CdGa10O16 [R3m] | r²SCAN | unit cell volume (hexagonal axes, Z = 3) 869.1 Å³ | volume per atom 10.73 Å³
BaCo2F8Sb [P-1] | r2SCAN+U | unit-cell volume 185.6 Å³ | number of formula units Z 1
GeSi7 [R3] | MACE-MPA-0 (machine-learned potential) | volume of the unit cell (hexagonal axes, 24 atoms) 449.9 Å³
Ta2WNi [P4/mmm] | DFT-LDA | conventional cell volume 60.34 Å³ | number of atoms in the cell 4
Sr2NbO4 [P4/mmm] | r2SCAN+rVV10 | conventional cell volume (Z = 2) 204.7 Å³
LaSbO3 [Pnma] | PBE0 | cell volume 337.2 Å³ | number of formula units Z 4
N3Ta2W [P-62m] | revPBE | unit-cell volume (Z = 1) 69.17 Å³ | volume per atom 11.53 Å³
Au4NiS3 [C2] | r2SCAN+rVV10 | unit cell volume (16 atoms) 321.1 Å³
Mn7N2Pt [P4/mmm] | r²SCAN | unit cell volume 126.3 Å³ | number of atoms in the cell 10
NiSi2 [Fm-3m] | GGA-PBE | volume of the conventional unit cell (Z = 4) 161.5 Å³ | volume per atom 13.46 Å³
I6In2RbY [R3] | r2SCAN+SOC | volume of the unit cell (hexagonal axes, 30 atoms) 1448 Å³
B2BaO6Pb [R-3] | HSE | unit cell volume (hexagonal axes, 30 atoms) 409.0 Å³
antifluorite Na2Te | GGA-PBE | cell volume (12 atoms) 391.9 Å³
N3Sn4Sr12 [P4/mmm] | r²SCAN | unit cell volume (Z = 1) 582.4 Å³ | volume per atom 30.65 Å³
BrIMn [P3m1] | r2SCAN+rVV10 | volume of the conventional unit cell 89.70 Å³ | number of formula units Z 1 | volume per atom 29.90 Å³
Al4As2PSb [R3m] | GGA-PBEsol | cell volume (hexagonal axes) 570.4 Å³ | number of formula units Z 3 | volume per atom 23.77 Å³